compound & symmetry & case & theory & remark & result \\
\hline
GaCo$_{6}$La$_{12}$ & Im$\bar{3}$, #204 & - & r2SCAN & - & electrons per atom (filled shells, La 5d) 2.3; band centre from the Fermi level (filled shells, La 5d) -1.48 eV; electrons per atom (filled shells, La 4f) 0.2; band centre from the Fermi level (filled shells, La 4f) -1.15 eV; electrons per atom (filled shells, Co 3d) 7.9; band centre from the Fermi level (filled shells, Co 3d) -1.70 eV \\
hexagonal GaYO$_{3}$ & P6$_{3}$cm, #185 & - & HSE06 & - & formation energy -2.91 eV/atom \\
ZnBa$_{2}$TeSe$_{5}$ & Cmc2$_{1}$, #36 & - & r2SCAN+rVV10 & - & nearest neighbours (Zn–Se) 2.39 Å; nearest neighbours (Te–Se) 2.64 Å; nearest neighbours (Ba–Se) 3.16 Å \\
ordered Sr$_{0.5}$Ca$_{1.5}$SnO$_{4}$ & Pm, #6 & - & MACE-MPA-0 (machine-learned potential) & - & transverse speed of sound in a polycrystal 3.400 km/s; elastic Debye temperature 468.8 K \\
GdRaF$_{5}$ & C2/c, #15 & - & r2SCAN & - & mean Bader basin volume (Ra) 26.8 Å³; mean Bader basin volume (Gd) 13.7 Å³; mean Bader basin volume (F) 14.5 Å³ \\
CaAl2Si2-type Cd$_{2}$BaAs$_{2}$ & - & at 0.5 gigapascals & r2SCAN & - & change in volume -0.970 % \\
tetragonal AgO & - & free holes & r2SCAN+SOC & The undoped crystal's own electrons and holes change the coefficient by 10 μV/K or more up to 10¹⁹ per cm³ at 300 K, up to 10²⁰ at 600 K and up to 10²¹ at 900 K, and the second set's often at heavier doping and lower temperature too. Those values, of which some even have their sign reversed, hang on the gap, and on giving electrons and holes the same relaxation time. r2SCAN usually makes a gap too narrow. HSE06 gives these bands a gap of 0.89 eV & highest power factor over relaxation time (300 K) 18 ×10¹⁰ W/(m K² s); highest power factor over relaxation time (600 K) 47 ×10¹⁰ W/(m K² s); highest power factor over relaxation time (900 K) 60 ×10¹⁰ W/(m K² s) \\
NBrCl & P$\bar{1}$, #2 & - & G0W0+BSE & - & binding energy of the lowest direct exciton 1.867 eV; energy of the lowest bright exciton 4.226 eV; refractive index at 589 nm with excitons 1.931 \\
ThPbI$_{6}$ & P$\bar{3}$1c, #163 & 300 K & r2SCAN+rVV10 & - & cubic forces at classical thermal displacements percent of harmonic 25; four phonon percent of heat carrying phonons scattering 20; tunnelling percent of conductivity 35 \\
Ca$_{5}$Sb$_{3}$F & I4/mcm, #140 & free holes & HSE06+SOC & - & Seebeck coefficient at 600 K (doping 1e+18 per cm³) 452 μV/K; Seebeck coefficient at 600 K (doping 1e+19 per cm³) 260 μV/K; Seebeck coefficient at 600 K (doping 1e+20 per cm³) 113 μV/K \\
C$_{2}$H$_{4}$Li$_{2}$N$_{2}$O$_{6}$S & P2$_{1}$/c, #14 & - & r2SCAN+rVV10 & - & electron density of states mass 4.0 m_e; effective density of conduction states at 300 K 2e+20 per cm³; distance to the next conduction band 0.00 eV; hole mass 13 m_e; hole density of states mass 14 m_e; effective density of valence states at 300 K 1.3e+21 per cm³ \\
Rh3PtGa2 & P2/m & +1% biaxial strain in the (001) plane & PBEsol & - & density of states within about 0.2 eV of the Fermi level 0.701 states/eV per atom; energy relative to the unstrained cell 3.281 meV/atom; mean in-plane stress, positive in tension 3.673 GPa \\
AlHf$_{4}$TiC$_{2}$ & P$\bar{6}$m2, #187 & - & HSE06 & - & density of states within about 0.2 eV of the Fermi level 0.240 states/eV per atom; shear modulus (Hill average) 111.4 GPa; Young's modulus (Hill average) 265.8 GPa; elastic constant C11 307.2 GPa; elastic constant C12 79.99 GPa; elastic constant C13 60.23 GPa \\
Y$_{2}$BaF$_{8}$ & I$\bar{4}$2m, #121 & - & r2SCAN & - & volume 17.6 Å³/atom \\
α-Al (110)/rhombohedral LaCuO$_{2}$ (11$\bar{2}$0) interface, fit 3 & - & - & r2SCAN+rVV10 & this method failed a lab check: work of separation & work of separation 1.43 J/m² \\
AlAs & - & S migration by the interstitial mechanism, zinc-blende, charge 0 & CCSD(T) embedded in RPA+ & The region's orbitals weren't clearly set apart from the rest in both structures, so the two regions may not be alike & migration barrier (in all three dimensions) 0.89 eV \\
Mg2ZnGa9 & P4/mmm & - & r2SCAN & - & resistivity times mean free path along worst axis 9.92 ×10⁻¹⁶ Ω m² \\
amorphous ZrO2 & - & interstitial Cl & HSE06 & this method failed its lab check; a learned potential made the glass & standard deviation over sites of the transition level above valence band (+1/0) 0.52 eV; standard deviation over sites of the transition level above valence band (0/-1) 0.36 eV; standard deviation over sites of the transition level above valence band (+1/-1) 0.41 eV \\
Co$_{2}$ScB$_{2}$ & Imm2, #44 & - & r2SCAN & - & net magnetic moment 0.00 μB/atom \\
Ag2ICl6 & C2/c & - & r2SCAN+rVV10 & - & calculated band gap 0.00 eV \\
BaYCuTe2Se & Cmcm & La on Ba's site & r2SCAN+rVV10 with HSE06 band edges & - & transition level above valence band (+1/0) 1.24 eV; transition level below conduction band (+1/0) 0.03 eV \\
LaBaLiSe$_{3}$ & Cmcm, #63 & - & r2SCAN+rVV10 & - & electrons per atom (filled shells, Ba 5p) 6.0; band centre from the valence band top (filled shells, Ba 5p) -12.27 eV; electrons per atom (filled shells, La 5d) 1.8; electrons per atom (filled shells, La 4f) 0.2; band centre from the valence band top (filled shells, La 4f) -0.75 eV; electrons per atom (filled shells, Se 4p) 5.0 \\
La4N2S & C2/m & - & r2SCAN & - & field gradient Vzz (N) 0.51 ×10²¹ V/m²; field gradient's asymmetry (N) 0.90; quadrupole coupling size (N) 0.253 MHz; highest NQR line (N) 0.247 MHz; field gradient Vzz (S) 1.18 ×10²¹ V/m²; field gradient's asymmetry (S) 0.49 \\
SnZnLa & P6$_{3}$/mmc, #194 & - & r2SCAN & - & resistivity rise at 300 K 0.35 % per K; resistivity at 77 K 11 μΩ cm; resistivity of 8nm wire along best of three axes at 300 K 110 μΩ cm; current weighted mean free path at 300 K 16 nm; Drude lifetime at 300 K 36 fs; electronic thermal conductivity by Wiedemann Franz at 300 K 13 W/(m K) \\